DFT results

Mg2Hg3SSe4 [R3m] by PET-OMat-S (machine-learned potential) => mean atomic volume 28.5 Å³ per atom
amorphous SiO₂-doped ZnO (20 mol% SiO₂) by r2SCAN+rVV10 (remark: a learned potential made the glass) => mass density ρm 4.85 g/cm3